* Zr$_{3}$Ru$_{2}$Cu (space group P4/mmm, no. 123): r²SCAN mean Bader charge on zirconium atoms 1.48 e, mean Bader charge on ruthenium atoms -1.61 e, mean Bader charge on copper atoms -1.20 e
* Na$_{2}$Mn(NH$_{2}$)$_{4}$ (space group P2$_{1}$/c, no. 14): r2SCAN shifted to the HSE06 gap n$_{∞}$ 1.66, high-frequency relative permittivity 2.75, optical constant n at 589 nm 1.69, zero-frequency electronic birefringence Δn(0) 0.034, 589 nm birefringence 0.049, Abbe number (ν$_{d}$) 23
* K$_{2}$Sb$_{4}$S$_{7}$ (space group C2/c, no. 15): r2SCAN+rVV10 ω$_{max}$ 354 cm⁻¹, highest long-wavelength LO phonon frequency ω$_{LO}$ 352 cm⁻¹, phonon band centre 166 cm⁻¹, Debye temperature from the mean lattice vibrational frequency 318 K, largest phonon band gap 10 cm⁻¹, ZPE 30.8 meV atom⁻¹
* F$\bar{4}$3m AlAs(110) with a F$\bar{4}$3m AgI(110) overlayer: r2SCAN+rVV10 work per unit area to separate the interface into two free surfaces 0.59 J m-2, closest atomic contact across the interface 2.49 Å, interfacial dipole shift 0.07 eV
* La$_{3}$MgRh (space group C2/m, no. 12): r²SCAN plasma frequency 2.73 eV, √⟨v_F²⟩ 3.20 ×10⁵ m/s, ρ·λ 22.4 ×10⁻¹⁶ Ω m², lowest Drude plasma frequency 2.35 eV, highest plasma frequency ω$_{p}$ in any direction 3.17 eV, product of bulk resistivity and mean free path (ρ$_{0λ}$) along the optimal axis 16.5 ×10⁻¹⁶ Ω m²
* NdCrS$_{3}$ (space group Pnma, no. 62): HSE (remark: 4f levels left out) calculated direct band gap 1.01 eV
* SmNiGa$_{4}$ (space group Cmcm, no. 63): GGA-PBEsol ΔE$_{f}$ -0.6 eV atom⁻¹
* NiGeS$_{3}$ (space group P$\bar{3}$1m, no. 162): LDA (remark: doubtful) density of states within about 0.2 eV of the Fermi energy 0.754 states/eV per atom